Simulation summary

Q: What does HSE06 + spin-orbit coupling give for electron transport in CdZnS2 (Pmc21)?
A: The Seebeck coefficient at 900 K (doping 1e+18 per cm³) is -426 μV/K, the Seebeck coefficient at 900 K (doping 1e+19 per cm³) is -234 μV/K and the Seebeck coefficient at 900 K (doping 1e+20 per cm³) is -84 μV/K.

Q: What does r2SCAN + spin-orbit coupling give for hole-type charge carriers in akimotoite (magnesium metasilicate) (R-3)?
A: The Seebeck coefficient at 900 K (doping 1e+18 per cm³) is 908 μV/K, the Seebeck coefficient at 900 K (doping 1e+19 per cm³) is 710 μV/K, the Seebeck coefficient at 900 K (doping 1e+20 per cm³) is 512 μV/K and the Seebeck coefficient at 900 K (doping 1e+21 per cm³) is 314 μV/K.

Task: estimate the r2SCAN + spin-orbit coupling result for hole-type charge carriers in Hf3TiO8 (I-42m).
Answer: Seebeck coefficient at 900 K (doping 1e+18 per cm³) 851 μV/K, Seebeck coefficient at 900 K (doping 1e+19 per cm³) 653 μV/K, Seebeck coefficient at 900 K (doping 1e+20 per cm³) 455 μV/K and Seebeck coefficient at 900 K (doping 1e+21 per cm³) 261 μV/K

Task: estimate the HSE06 + spin-orbit coupling result for hole-type charge carriers in SrMgGe (Pnma).
Answer: Seebeck coefficient at 900 K (doping 1e+18 per cm³) -60 μV/K, Seebeck coefficient at 900 K (doping 1e+19 per cm³) 101 μV/K, Seebeck coefficient at 900 K (doping 1e+20 per cm³) 222 μV/K and Seebeck coefficient at 900 K (doping 1e+21 per cm³) 92 μV/K

Task: estimate the r2SCAN + spin-orbit coupling result for hole-type charge carriers in YInSeS (P-6m2) (remark: The undoped crystal's own electrons and holes change the coefficient by 10 μV/K or more up to 10¹⁸ per cm³ at 900 K, and the second set's often at heavier doping and lower temperature too. Those values hang on the gap, and on giving electrons and holes the same relaxation time. r2SCAN usually makes a gap too narrow. HSE06 gives these bands a gap of 1.16 eV).
Answer: Seebeck coefficient at 900 K (doping 1e+18 per cm³) 470 μV/K, Seebeck coefficient at 900 K (doping 1e+19 per cm³) 294 μV/K and Seebeck coefficient at 900 K (doping 1e+20 per cm³) 118 μV/K

Task: estimate the r2SCAN + spin-orbit coupling result for electron transport in YAgO2 (P63/mmc).
Answer: Seebeck coefficient at 900 K (doping 1e+18 per cm³) -589 μV/K, Seebeck coefficient at 900 K (doping 1e+19 per cm³) -392 μV/K and Seebeck coefficient at 900 K (doping 1e+20 per cm³) -202 μV/K

Q: What does HSE06 + spin-orbit coupling give for hole-type charge carriers in Ag3In(AsO4)2 (C2/m)?
A: The Seebeck coefficient at 900 K (doping 1e+18 per cm³) is 794 μV/K, the Seebeck coefficient at 900 K (doping 1e+19 per cm³) is 596 μV/K, the Seebeck coefficient at 900 K (doping 1e+20 per cm³) is 397 μV/K and the Seebeck coefficient at 900 K (doping 1e+21 per cm³) is 196 μV/K.

Task: estimate the r2SCAN + spin-orbit coupling result for hole-type charge carriers in Bi2Cu2O2SeS (P4mm) (remark: The undoped crystal's own electrons and holes change the coefficient by 10 μV/K or more up to 10¹⁸ per cm³ at 300 K, up to 10¹⁹ at 600 K and up to 10²⁰ at 900 K, and the second set's often at heavier doping and lower temperature too. Those values, of which some even have their sign reversed, hang on the gap, and on giving electrons and holes the same relaxation time. r2SCAN usually makes a gap too narrow. HSE06 gives these bands a gap of 0.82 eV).
Answer: Seebeck coefficient at 900 K (doping 1e+18 per cm³) -139 μV/K, Seebeck coefficient at 900 K (doping 1e+19 per cm³) -100 μV/K, Seebeck coefficient at 900 K (doping 1e+20 per cm³) 239 μV/K and Seebeck coefficient at 900 K (doping 1e+21 per cm³) 204 μV/K